PBEsol run on Pt3Sc2Ti in Immm finished: unit cell volume (Z = 2) = 206.5 Å³, volume per atom = 17.21 Å³
PBE run on zinc-blende indium nitride finished: unit cell volume = 130.8 Å³, number of atoms in the cell = 8, volume per atom = 16.34 Å³